Computed values

Mn3Sr4O10 [Cmce, No. 64] by r²SCAN+U -> magnetic moment 0.00 μB per formula unit
Eu3In2P4 [Pnnm] by HSE06 -> net moment 21.00 μB/formula unit
AgAuF4 [P4/mbm] by r²SCAN+rVV10 -> net magnetic moment 0.00 μB/formula unit
FeTaTe4 [P2/m] by PBE (remark: another spin order may be lower) -> total spin moment 0.67 μB/formula unit
Hf3Mn4Si4 [Immm] by r2SCAN -> total spin moment 0.00 μB per formula unit
U3Sb2N2 [I4/mmm] by HSE06 -> net moment 6.18 μB/formula unit
K2ReCl6 [P4/mmm] by HSE06 -> magnetic moment 3.00 μB/formula unit
olivine-type HoNaGeO4 by r2SCAN (remark: 4f moments left out) -> magnetic moment 0.00 μB/formula unit
NiCo [P-3m1, No. 164] by r2SCAN -> net moment 2.46 μB per formula unit
Mo2Hf3N3 [I4/mmm, No. 139] by r2SCAN -> magnetic moment per formula unit 0.00 μB
Ru2GaAl3 [C2] by r2SCAN -> net moment 0.00 μB per formula unit
WAlO4 [C2/m, No. 12] by r²SCAN+U -> total spin moment 0.00 μB/formula unit
Ta3LaO6 [P6322, No. 182] by HSE06 -> magnetic moment 0.00 μB per formula unit
rhombohedral FeBiO3 by r2SCAN (remark: not the ground state) -> magnetic moment 5.0 μB per formula unit
WTaTlO6 [Ima2, No. 46] by HSE06 -> magnetic moment 0.00 μB per formula unit
MgPd2Ga [Fm-3m] by r2SCAN -> net magnetic moment 0.00 μB per formula unit
TiCo2O4 [Imma, No. 74] by PBE -> magnetic moment 0.20 μB per formula unit
Ba3Cu2O4Cl2 [Pmma] by r2SCAN -> net magnetic moment 0.00 μB/formula unit
FeMnO2 [P4/mmm, No. 123] by N12-SX (remark: other calculations of this phase find no net moment) -> total magnetic moment 6.99 μB/formula unit
hercynite (Al2FeO4) by PBE -> magnetic moment 0.00 μB per formula unit
Mn2ZnSi2 [Pmma, No. 51] by PBE -> total magnetic moment 0.00 μB/formula unit
PdCuNa4F8 [P-1, No. 2] by PBEsol (remark: another spin order may be lower) -> total spin moment 1.00 μB/formula unit
TiPtYTe5 [P-3m1, No. 164] by r²SCAN+rVV10 (remark: the magnetic order is undecided) -> magnetic moment 0.05 μB/formula unit
Cd2Pt3Ge [R-3m, No. 166] by r2SCAN -> total magnetic moment 0.00 μB per formula unit
Hf2CdCaO6 [Pmn21, No. 31] by r²SCANh -> magnetic moment 0.00 μB per formula unit
PdCoN [P4/mmm, No. 123] by r2SCAN -> net magnetic moment 0.00 μB per formula unit
Al9Mn3Ca [C2/m, No. 12] by r2SCAN -> magnetic moment 0.00 μB/formula unit
Pd2La3CsTe3 [P-3m1, No. 164] by r²SCAN+rVV10 -> magnetic moment 0.00 μB per formula unit
MnP-type FeAs by LDA (remark: not the ground state) -> total magnetic moment per formula unit 0.49 μB
VZr3S8 [P2/m, No. 10] by PBE+D3(BJ) (remark: another spin order may be lower) -> magnetic moment per formula unit 1.01 μB
Ti3MgO6 [Ia-3, No. 206] by r2SCAN (remark: the magnetic order is undecided) -> magnetic moment per formula unit 1.82 μB
Ni2VSi2 [I4/mmm, No. 139] by WC (remark: another spin order may be lower) -> total spin moment 0.84 μB/formula unit